DFT results

With PBEsol + spin-orbit coupling, we obtain for Pd2Sn in Pnma a superconducting temperature at other mu star (0.10) of 0.14 K and a superconducting temperature at other mu star (0.16) of 0.00 K.